First-principles data

Al<sub>8</sub>Co<sub>4</sub>Dy (space group I4/mmm) was studied in DFT (PBE), where its unit-cell volume (Z = 2) equals 371.3 Å³.
Within r²SCAN+U, Ti<sub>9</sub>Al<sub>2</sub>Ni<sub>4</sub>O<sub>25</sub> (space group P2<sub>1</sub>/m) is found to have a volume of the unit cell (Z = 2) of 888.0 Å³.
Within DFT (r2SCAN), Cu15TaNb4S20 (space group R3m) is found to have a unit cell volume (hexagonal axes) of 2472 Å³ and a number of formula units Z of 3.
Within DFT (PBEsol), wurtzite magnesium telluride (space group P6<sub>3</sub>mc) is found to have a unit cell volume of 133.6 Å³ and a number of atoms in the cell of 4.